Computed values

r2SCAN gives interfacial tin impurity on germanium lattice sites, NiGe(010) on Ge(001) (1.55·10¹⁴ at./cm²) (remark: an idealized interface; this method failed its lab check) a ΔE (substituting for Ge in bulk NiGe, relative to the main interface site) of 0.38 eV.
r²SCAN shifted to the HSE06 gap predicts that cubic ZnSc₂Se₄ in Fd3̄m has a refractive index in the long-wavelength limit of 2.74, a clamped-ion dielectric permittivity ε(∞) of 7.51, an index of refraction at 589 nm of 3.07, a photon energy hν at the 1 per micron onset of direct absorption of 2.14 eV, a calculated optical absorption onset relative to Eg of 1.13 eV and a photon energy hν at the 10 per micron onset of direct absorption of 2.83 eV.
r2SCAN gives tetragonal Sc₂Co₂CuZn₅ in P4/mbm a total magnetic moment per atom of 0.00 μB/atom.
r2SCAN predicts that monoclinic Ba₃Ga₂Sn₄ in C2/m has a total solar absorptance of an opaque surface of 49 %, a T_lum (film thickness 10 nm) of 20 %, a width of the hyperbolic region of 0.00 eV and an avg. Im ε_inter for λ from 800 to 2500 nm of 20.
r²SCAN+rVV10 shifted to the HSE06 gap gives monoclinic K₃NdTb₂S₆ in C2/m a RI (λ = 589 nm, ⊥ ab plane) of 2.18, a n (E ∥ b, λ = 589 nm) of 2.32 and a RI at 589 nm (along a) of 2.32.
r²SCAN+U predicts that rhombohedral KUNb₆Cl₁₈ in R3 has an electric field gradient Vzz at K of 0.25 ×10²¹ V/m², an electric field gradient asymmetry η at the potassium nucleus of 0.00, a magnitude of e²qQ/h at the K site of 0.358 MHz and a max. NQR freq. (K) of 0.179 MHz.
r2SCAN gives TiTaMo4 in Cmmm a volume-normalised absorption cross-section of a small spherical particle in water over 400–700 nm of 9.8 μm²/μm³ and a volume-normalised absorption cross-section of a small spherical particle in water over 700–1350 nm of 3.8 μm²/μm³.
r²SCAN with HSE06 band edges predicts that the BeZr–amorphous HfO₂ interface (remark: a learned potential made the glass; doubtful) has a p-type SBH of 4.394 eV.
r2SCAN gives orthorhombic Mg₅ZnN₄ in Pmmn a K0 of 123 GPa.
r2SCAN predicts that hexagonal Nb₄Fe₃ in P6/mmm has a maximum atomic magnetic moment μ_max of 2.35 μB, a Js of 0.59 T, a Fermi-level spin polarization magnitude of 5 % and a FM stabilisation energy against the most favourable competing order of 6 meV per magnetic atom.
r²SCAN+rVV10 with HSE06 band edges predicts that Fe at the Cd position in tetragonal Cd₂SeS in P4̄m2 has an emission FWHM at 300 K for hole capture in charge state 0 of 0.27 eV.
r²SCAN with HSE06 band edges gives C at the As position in tetragonal magnesium germanium diarsenide in I4̄2d a (−1/0) acceptor level above the valence band of 0.03 eV and a (−1/0) acceptor level below the conduction band of 1.48 eV.
HSE06 predicts that D03 triiron aluminide has a softest optical mode frequency at q = 0 (negative if unstable) of 175.0 1/cm.
HSE06 predicts that interstitial Ba in Ba2Si3O8 in P21 (remark: further charges may be stable) has a (0/+2) transition level above the valence band of 4.81 eV and a (0/+2) transition level below the conduction band of 1.48 eV.
r2SCAN predicts that tetragonal ScNiRhGe₃ in I4/mmm has a Sc-3d N(EF) per eV per Sc atom of 0.79, a Ni-3d N(EF) per eV per Ni atom of 0.26, a Rh-4d N(EF) per eV per Rh atom of 0.33, a Ge-4s N(EF) per eV per Ge atom of 0.036 and a Ge-4p N(EF) per eV per Ge atom of 0.21.
r2SCAN predicts that tetragonal PrScGe in I4/mmm has a second-order elastic constant C11 of 123 GPa, a second-order elastic constant C12 of 46.3 GPa, a second-order elastic constant C13 of 35.7 GPa, a second-order elastic constant C33 of 145 GPa, a second-order elastic constant C44 of 41.2 GPa and a second-order elastic constant C66 of 67.6 GPa.
r2SCAN predicts that rhombohedral NaSc(CO₃)₂ in R3̄ has a volume of 11.0 A^3/atom.
HSE06 + spin-orbit coupling gives electrons in the conduction band of half-Heusler lithium zinc nitride a S at carrier concentration 1e+18 cm⁻³ and T = 600 K of -372 μV K⁻¹, a S at carrier concentration 1e+19 cm⁻³ and T = 600 K of -186 μV K⁻¹ and a S at carrier concentration 1e+20 cm⁻³ and T = 600 K of -60 μV K⁻¹.
r²SCAN+rVV10 predicts that rhombohedral K₂TlIrBr₆ in R3̄ has a normalized first moment of the occupied Ir 5d projected density of states about the VBM of -2.04 eV, an electron occupation of the 4p subshell per bromine atom of 5.4 and a normalized first moment of the occupied Br 4p projected density of states about the VBM of -2.52 eV.
PBEsol predicts that the (10-10) surface of Hf6ZnSn2 in P-62m (13.2 Å film) has a calculated E_gap of 0.00 eV.
r²SCAN+rVV10 predicts that monoclinic Li₂PmTbTe₄ in P2/m (remark: 4f levels left out) has a calculated lowest direct bandgap of 1.08 eV, a calculated band gap including spin-orbit coupling of 0.82 eV and a calculated direct band gap with SOC of 0.82 eV.
r2SCAN gives the orthorhombic Ba₂SrTi₃O₉(010) surface in Cmm2 (a half-occupied layer of O termination above BaTiO, 2 O and SrTiO, from the bulk band edges) a surface IP of 5.91 eV.
r²SCAN+rVV10 with HSE06 band edges predicts that the TaC(100) [Fm3̄m]/InGaSb₂(001) [P4̄m2] [zincblende (100)] contact (remark: this method failed a lab check: a barrier's change between two metals on one substrate) has an n-type SBH of 0.155 eV and a p-type SBH of -0.0430 eV.
r²SCAN + spin-orbit coupling gives electrons in the conduction band of tetragonal Ca₄ZnO₅ in I4 a S at carrier concentration 1e+18 cm⁻³ and T = 300 K of -387 μV K⁻¹, a S at carrier concentration 1e+19 cm⁻³ and T = 300 K of -198 μV K⁻¹ and a S at carrier concentration 1e+20 cm⁻³ and T = 300 K of -62 μV K⁻¹.
r²SCAN + spin-orbit coupling predicts that holes in Cu2HgIn2S5 in Cm (remark: The undoped crystal's own electrons and holes change the coefficient by 10 μV/K or more up to 10¹⁹ per cm³ at 300 K, up to 10²⁰ at 600 K and up to 10²⁰ at 900 K, and the second set's often at heavier doping and lower temperature too. Those values, of which some even have their sign reversed, hang on the gap, and on giving electrons and holes the same relaxation time. r2SCAN can close a real gap) has a largest ratio of power factor to scattering time at 300 K of 5.6 ×10¹⁰ W/(m K² s), a largest ratio of power factor to scattering time at 600 K of 13 ×10¹⁰ W/(m K² s) and a largest ratio of power factor to scattering time at 900 K of 25 ×10¹⁰ W/(m K² s).
r2SCAN predicts that rhombohedral Y₃Au₂Al₇ in R3̄m has an ε2 at 3 eV excluding the intraband (Drude) term of 19 and an ε2 at 5 eV excluding the intraband (Drude) term of 6.8.
r²SCAN+rVV10 gives P42/nmc Nb4O5(101) on Pmc21 AlInN2(110) [wurtzite (10-10)] a d_min (film–substrate) of 1.84 angstrom and an interface dipole potential of -0.36 eV.
HSE06 gives monoclinic In₂HfSiO₇ in Cm (under uniaxial strain of +1.6% in the [001] direction, other dimensions fixed) a calculated E_gap of 4.43 eV.
RPBE gives the monoclinic ZrTa₅C₅(010) surface in C2/m a ΔE_CO* (RPBE) of -1.93 eV.
HSE06 + spin-orbit coupling gives the junction between In₀.₆₈₇₅Al₀.₀₆₂₅Ga₀.₂₅As and InAs₁₋ₓPₓ (x = 0.5625), coherently strained to (001)-oriented InP a conduction band offset ΔEc (positive if lower in the first layer) of 0.114 eV, a valence band offset ΔEv (positive if lower in the second layer) of 0.183 eV, a calculated band gap of the first layer of 0.600 eV and a calculated band gap of the second layer of 0.896 eV.
r²SCAN+rVV10 predicts that Cs2AgNbTe4 in Fddd has a K0 of 16 GPa.
r2SCAN predicts that trigonal CdTiTeO₆ in P312 (using the MgTiTeO₆ cell parameters) has a static εr of 14.8.